Calculated properties

Compound  Symmetry  Method  Free-carrier plasma frequency [eV]  Fermi-surface rms average of v_F [×10⁵ m/s]  Bulk resistivity × electron mean free path [×10⁻¹⁶ Ω m²]  Minimum unscreened plasma frequency [eV]  ω_p,max [eV]  Electrical resistivity times electron mean free path (ρ·λ) for transport along the best axis [×10⁻¹⁶ Ω m²]
LaPd2Bi2  P4/nmm, tetragonal  r²SCAN+rVV10  3.80  5.61  21.0  3.17  4.07  18.2